* monoclinic Mg<sub>2</sub>As<sub>2</sub>O<sub>7</sub>·2H<sub>2</sub>O in P2<sub>1</sub>/c, interstitial F (F<sub>i</sub>): r2SCAN (remark: may include the filling of a band) binding energy of one added F atom 0.05 eV